Computed values

Crystal & Symmetry & Theory & Hole mass (harmonic mean over directions) [m_e] \\
\hline
orthorhombic Be2Mg2STe3 & Pmm2 & GLLB-SC & 0.473 \\